Computed values

## NbVN2 (P-6m2)
optB86b-vdW results
V/N: 9.6 Å³/atom

## ZrIBr (C2/m)
r2SCAN+rVV10 results
hole density-of-states effective mass: 1.50 mₑ
VB1–VB2 splitting at the VBM: 0.47 eV
minimum splitting between the top two valence bands near the VBM: 0.27 eV
contrast in directionality between electrons and holes: 18.5
average effective mass of the heavier carrier: 1.15 mₑ

## Co2NiAl3 (Cmcm)
DFT-r2SCAN results
V/N: 11.6 Å³/atom

## ordered W0.5Mo0.5Te2 (Pmn21), two-dimensional crystal, thickness of 2 layers
PBE+D3(BJ) results
energy of cleavage: 0.60 J m-2

## ErPdSi (Pnma)
DFT-PBE results
volumetric mass density: 9.01 g/cm^3
formation energy with respect to competing phases: 18 meV/atom
density of states at the Fermi level: 0.48 per eV per atom

## Ta2Ni (Fddd)
DFT-PBE results
bulk modulus B: 216 GPa

## KF2 (I4/mmm)
PBE0 results
net magnetic moment μ: 0.33 μ_B/atom

## Cs2BiReO6 (C2/c)
DFT-r2SCAN results
ΔEf: -1.77 eV/atom